Computed values

compound, space group, functional, result
Mg4MoPt15, P4/mmm, r²SCAN, mean Bader basin volume V_Bader of Mg 4.9 Å³; mean Bader basin volume V_Bader of Mo 12.0 Å³; mean Bader basin volume V_Bader of Pt 18.1 Å³
K2AcRhO5, Immm, r²SCAN, mean Bader basin volume V_Bader of K 18.8 Å³; mean Bader basin volume V_Bader of Rh 9.8 Å³; mean Bader basin volume V_Bader of Ac 22.0 Å³; mean Bader basin volume V_Bader of O 13.7 Å³
GdRu2B2, Fddd, r²SCAN, mean Bader basin volume V_Bader of Gd 17.0 Å³; mean Bader basin volume V_Bader of Ru 17.6 Å³; mean Bader basin volume V_Bader of B 9.9 Å³
SrCu₂S₂, Pnma, r²SCAN, mean Bader basin volume V_Bader of Sr 17.8 Å³; mean Bader basin volume V_Bader of Cu 13.1 Å³; mean Bader basin volume V_Bader of S 23.0 Å³
Ba₂Sr, Cm, r²SCAN, mean Bader basin volume V_Bader of Ba 59.7 Å³; mean Bader basin volume V_Bader of Sr 68.3 Å³
CrFe₂AlB₄, Pmmm, r²SCAN, mean Bader basin volume V_Bader of Cr 7.8 Å³; mean Bader basin volume V_Bader of Fe 11.6 Å³; mean Bader basin volume V_Bader of Al 6.1 Å³; mean Bader basin volume V_Bader of B 7.8 Å³
RhBiAs, P2₁/c, r²SCAN, mean Bader basin volume V_Bader of Rh 17.9 Å³; mean Bader basin volume V_Bader of Bi 24.9 Å³; mean Bader basin volume V_Bader of As 20.2 Å³
Ba₂Zn₂GeSi, P6̄m2, r²SCAN, mean Bader basin volume V_Bader of Ba 28.6 Å³; mean Bader basin volume V_Bader of Zn 21.4 Å³; mean Bader basin volume V_Bader of Ge 32.1 Å³; mean Bader basin volume V_Bader of Si 31.5 Å³